Calculated properties

[LAK] Ga2SbSe4 (I4/m, tetragonal) (remark: doubtful: it includes the strain energy of another functional's geometry): energy of formation = -0.42 eV/atom